NbCo4Al3 [No. 139], +2% isotropic strain within the (001) plane; PBEsol+DMFT; largest paramagnetic-state d-shell local moment at long times: 0.356 μ_B; max. d-shell μ_inst: 1.703 μ_B; quasiparticle mass enhancement: 1.685
BaNi3Si [No. 129], fixed BaAu3Si cell; PBEsol+DMFT; largest paramagnetic-state d-shell local moment at long times: 0.597 μ_B; max. d-shell μ_inst: 1.011 μ_B; quasiparticle mass enhancement: 3.504
Hf4FeCuP2 [No. 6], uniaxial strain ∥ [001]: +2%; PBEsol+DMFT; largest paramagnetic-state d-shell local moment at long times: 0.373 μ_B; max. d-shell μ_inst: 1.770 μ_B; quasiparticle mass enhancement: 1.183
(001) MnGaSn surface [No. 139], t_film = 18.3 Å; PBEsol+DMFT; largest paramagnetic-state d-shell local moment at long times: 2.606 μ_B; max. d-shell μ_inst: 3.022 μ_B
VCo6Ge [P4/mmm], -1% biaxial strain in the (001) plane; PBEsol+DMFT; largest paramagnetic-state d-shell local moment at long times: 0.764 μ_B; max. d-shell μ_inst: 1.846 μ_B; quasiparticle mass enhancement: 1.736
Ti4InC2O [No. 187]; PBEsol+DMFT; largest paramagnetic-state d-shell local moment at long times: 0.091 μ_B; max. d-shell μ_inst: 1.564 μ_B; quasiparticle mass enhancement: 1.154
C40 titanium disilicide [No. 180]; PBEsol+DMFT; largest paramagnetic-state d-shell local moment at long times: 0.057 μ_B; max. d-shell μ_inst: 1.637 μ_B; quasiparticle mass enhancement: 1.095
Zr2TiS3Se3 [R3]; PBEsol+DMFT; largest paramagnetic-state d-shell local moment at long times: 0.018 μ_B; max. d-shell μ_inst: 1.439 μ_B
vanadium digermanide [No. 139]; PBEsol+DMFT; largest paramagnetic-state d-shell local moment at long times: 0.210 μ_B; max. d-shell μ_inst: 1.902 μ_B; quasiparticle mass enhancement: 1.253
LaCo3Cu2 [P6/mmm]; PBEsol+DMFT; largest paramagnetic-state d-shell local moment at long times: 0.969 μ_B; max. d-shell μ_inst: 1.641 μ_B; quasiparticle mass enhancement: 3.261
MnPtSe4 [No. 12]; PBEsol+DMFT; largest paramagnetic-state d-shell local moment at long times: 3.516 μ_B; max. d-shell μ_inst: 3.713 μ_B
Zr4TiTaN6 [Amm2], -2% biaxial strain in the (100) plane; PBEsol+DMFT; largest paramagnetic-state d-shell local moment at long times: 0.073 μ_B; max. d-shell μ_inst: 1.407 μ_B; quasiparticle mass enhancement: 1.031